Simulation summary

## potassium hexaiodorhenate in P2₁/c, No. 14
DFT-HSE06 results
calculated least direct gap: 2.33 eV

## Ba₄Ga₁₀Sb₄O₁₇ in P1, No. 1, no spin
DFT-r2SCAN results
density: 5.65 g/cm³
cohesive energy: 4.74 eV/atom

## P6/mmm NbAu2(10-11) on Fm-3m Cu(110), fit 3
r2SCAN+rVV10 results
work of separation: 2.98 J/m²
shortest distance across: 2.41 Å
contact potential: 0.154 eV

## CaNbO₃ in R3c, No. 161, Ag incorporated on the Ca sublattice, 1 in 6
DFT-r2SCAN results
lattice constant a: 5.593 Å
mean distance from the doped site to its 6 nearest neighbours: 2.670 Å
change in volume per atom: -0.654 %

## Sn₆SiO₈ in F-43m, No. 216
DFT-HSE06 results
calculated band gap: 2.2 eV

## tetragonal zircon bismuth vanadate
r2SCANh results
calculated band gap: 3.6 eV

## Sr₃CrTa₂O₉ in P-3m1, No. 164
DFT-HSE06 results
sizes of the largest moments within atomic spheres (Cr): 2.28 μB
sizes of the largest moments within atomic spheres (Ta): 0.15 μB

## Mn₃Co₄Si in Im-3m, No. 229
DFT-r2SCAN results
bulk modulus: 221 GPa

## LaAu₂Pb₂ in I4/mmm, No. 139
HSEsol results
lowest optical phonon at the zone centre (negative if imaginary): -45.66 cm⁻¹

## Ta2VPt3 in Pmma
DFT-r2SCAN results
net magnetic moment: 0.0 μB per atom

## CuAuB₂Se₄ in I-4, No. 82
DFT-r2SCAN results
calculated band gap: 1.6 eV

## Pd₂Pt₂In in C2/c, No. 15, (010) facet
DFT-r2SCAN results
work function: 5.1 eV